Calculated properties

## Nd7ThB48 (neodymium thorium boride) (Pm-3m, No. 221)
r2SCAN, for the best-conducting or the mean polarisation results
energy of the lowest plasmon for the best-conducting or the mean polarisation: 1.99 eV

## Sc5Ge2 (scandium germanide) (C2/c, No. 15)
r²SCAN results
density: 4.03 g/cm³

## LaAg2Al2 intermetallic (I4/mmm, No. 139), at a pressure of 3 GPa
HSE results
remark: without LO-TO splitting
highest zone-center phonon: 361 cm⁻¹

## ordered Sn0.5Si0.5O2 (Cmmm, No. 65), +2% equibiaxial strain in (010)
r²SCAN results
longest distance from Si to its first shell of neighbours: 1.884 Å
strain normal to the (010) plane: -0.427 %

## ordered P2Se1.5S1.5 (Pmc21, No. 26)
r2SCAN+rVV10 results
formation energy: 0.01 eV per atom

## Sr2Pt3 intermetallic (Immm, No. 71)
r²SCAN results
remark: metallic, and in good metals electrons carry most of the heat
bulk over shear modulus: 2.51
longitudinal sound speed: 3.61 km/s
transverse sound speed: 1.84 km/s
mean sound speed: 2.06 km/s
Debye temperature: 216 K
minimum lattice thermal conductivity: 0.50 W/(m K)

## Hf3Mn2Rh intermetallic (P4/mmm, No. 123)
r²SCAN results
absorption of a small sphere in water (400 to 700 nm): 11 μm²/μm³
absorption of a small sphere in water (700 to 1350 nm): 4.8 μm²/μm³

## ordered Sn0.5Ge0.5Se2 (C2/m, No. 12)
LDA results
lowest optical phonon at the zone centre (negative if imaginary): 58.37 cm⁻¹

## MgGa2SiN4 (I-42m, No. 121)
r²SCAN results
electrons per atom (filled shells, N 2p): 4.5
band centre from the valence band top (filled shells, N 2p): -2.51 eV

## SrZn4Si2 (strontium zinc silicide) (Cmmm, No. 65)
r²SCAN results
remark: metallic, and in good metals electrons carry most of the heat
bulk over shear modulus: 1.85
longitudinal sound speed: 4.81 km/s
transverse sound speed: 2.70 km/s
mean sound speed: 3.00 km/s
Debye temperature: 343 K
minimum lattice thermal conductivity: 0.84 W/(m K)

## orthorhombic BaZn2As2, geometry: r2SCAN
G0W0@HSE06 results
theoretical least direct gap: 1.07 eV

## TmAgGe (thulium silver germanide) (P-62m, No. 189)
r²SCAN results
mean Bader basin volume (Tm): 16.0 Å³
mean Bader basin volume (Ag): 20.5 Å³
mean Bader basin volume (Ge): 23.1 Å³

## SrGe2B2O8 (Pnma, No. 62)
r²SCAN results
quadrupole coupling size (Ge): 12.4 MHz
highest NQR line (Ge): 1.93 MHz
field gradient Vzz (B): -0.43 ×10²¹ V/m²
field gradient's asymmetry (B): 0.70
quadrupole coupling size (B): 0.418 MHz
highest NQR line (B): 0.225 MHz

## a-Al-Ta-Hf-Si-O (cation ratio Al:Ta:Hf:Si = 29:27:25:19)
r2SCAN+rVV10 results
remark: a learned potential made the glass
electronic dielectric constant: 3.49
static dielectric constant: 12.0

## BiCdO3 (bismuth cadmium oxide) (R3, No. 146), temp. 300 K
r²SCAN results
lattice thermal conductivity within one 100 nm grain (a): 2.2 W/(m K)
lattice thermal conductivity within one 100 nm grain (b): 2.2 W/(m K)
lattice thermal conductivity within one 100 nm grain (c): 1.6 W/(m K)

## ZnPtAs (zinc platinum arsenide) (F-43m, No. 216), lattice parameters set to MgPtAs values
N12 results
theoretical band gap: 0.00 eV

## Sr6Mn5O15 (strontium manganese oxide) (R32, No. 155)
r2SCAN+U results
electron mass (in the ab plane): 6.6 m_e
electron mass (along c): 2.6 m_e

## alpha-NaFeO2-type SrHfN2
r²SCAN results
rms displacement along one axis at 298 K (Sr): 0.068 Å
rms displacement along one axis at 298 K (Hf): 0.065 Å
rms displacement along one axis at 298 K (N): 0.068 Å

## Ba2ZnAs2 (Ibam), at 600 K
r2SCAN+rVV10 results
lattice thermal conductivity: 0.86 W/(m K)
isotopically pure lattice thermal conductivity: 0.86 W/(m K)
lattice thermal conductivity in 100 nm grains: 0.73 W/(m K)
lattice thermal diffusivity: 0.63 mm²/s
isochoric heat capacity: 1.36 MJ/(m³ K)
heat capacity weighted anharmonic linewidth percent of frequency: 5.4

## Pd4AgZn15 intermetallic (P4/mmm, No. 123)
r²SCAN results
states at the Fermi level: 0.24 per eV per atom

## NaCl-type BaTe, temp. 300 K
r2SCAN+rVV10 results
frequency below which heat is carried in 100 nm grains (50%): 60 cm-1
frequency below which heat is carried in 100 nm grains (90%): 92 cm-1

## Ba4SrU3O12 (barium strontium uranium oxide) (C2, No. 5)
r2SCAN+U results
other spins edge below the valence band top: 2.60 eV
other spins edge above the conduction band bottom: 0.42 eV

## Cu2AuGe (copper gold germanide) (Pnma, No. 62)
r²SCAN results
electrons per atom (filled shells, Cu 3d): 9.8
band centre from the Fermi level (filled shells, Cu 3d): -3.11 eV
electrons per atom (filled shells, Au 5d): 9.6
band centre from the Fermi level (filled shells, Au 5d): -5.23 eV
electrons per atom (filled shells, Ge 4s): 1.7
band centre from the Fermi level (filled shells, Ge 4s): -8.71 eV

## TiSi2(010) (Cmcm) with a VP(10-10) overlayer
r2SCAN+rVV10 results
work of separation: 2.79 J/m²
shortest distance across: 2.31 Å
contact potential: 0.98 eV